Simulation summary

| crystal | space group | method | result |
|---|---|---|---|
| Mo₂Pd | P2₁/m, #11 | DFT-PBEsol | unit cell volume (6 atoms) 89.82 Å³; volume per atom 14.97 Å³ |
| Ca₃N₂ | R3̄c, #167 | DFT-HSE06 | conventional cell volume (hexagonal axes, 30 atoms) 542.7 Å³ |